DFT results

Formula, Space group, System, Method, Result
LaAlO3, "Imma, No. 74", at 600 K, r²SCAN, cutoff frequency for 50% of the phonon heat transport 238 cm⁻¹; cutoff frequency for 90% of the phonon heat transport 498 cm⁻¹
CuMg2(AsO4)2, P-1, at 300 K, r²SCAN, cutoff frequency for 50% of the phonon heat transport 71 cm⁻¹; cutoff frequency for 90% of the phonon heat transport 188 cm⁻¹
quartz-type GaPO4, -, at 600 K, r²SCAN, cutoff frequency for 90% of the phonon heat transport 130 cm⁻¹
TlTaWO6, Ima2, at 300 K, r²SCAN, cutoff frequency for 50% of the phonon heat transport 102 cm⁻¹; cutoff frequency for 90% of the phonon heat transport 382 cm⁻¹
TiSi2-type RuAl2, -, at 300 K, r²SCAN, cutoff frequency for 50% of the phonon heat transport 112 cm⁻¹; cutoff frequency for 90% of the phonon heat transport 264 cm⁻¹
Zn3Al2Te6, R3, at 600 K, r²SCAN+rVV10, cutoff frequency for 50% of the phonon heat transport 28 cm⁻¹; cutoff frequency for 90% of the phonon heat transport 64 cm⁻¹
Ba3Si2As4, "C2/c, No. 15", at 300 K, r²SCAN+rVV10, cutoff frequency for 50% of the phonon heat transport 33 cm⁻¹; cutoff frequency for 90% of the phonon heat transport 95 cm⁻¹
SrV2F6, "P-31m, No. 162", at 300 K, r²SCAN+U, cutoff frequency for 50% of the phonon heat transport 55 cm⁻¹; cutoff frequency for 90% of the phonon heat transport 142 cm⁻¹
CrSbS4, "C2/m, No. 12", at 600 K, r²SCAN+rVV10, cutoff frequency for 50% of the phonon heat transport 68 cm⁻¹; cutoff frequency for 90% of the phonon heat transport 148 cm⁻¹
NbO2, "C2/m, No. 12", at 600 K, r²SCAN, cutoff frequency for 50% of the phonon heat transport 70 cm⁻¹; cutoff frequency for 90% of the phonon heat transport 231 cm⁻¹
α-Hf2O(PO4)2, "C2/m, No. 12", at 300 K, r²SCAN, cutoff frequency for 50% of the phonon heat transport 61 cm⁻¹; cutoff frequency for 90% of the phonon heat transport 139 cm⁻¹
paramontroseite VO2, "Pnma, No. 62", at 600 K, r²SCAN+U, cutoff frequency for 50% of the phonon heat transport 87 cm⁻¹; cutoff frequency for 90% of the phonon heat transport 266 cm⁻¹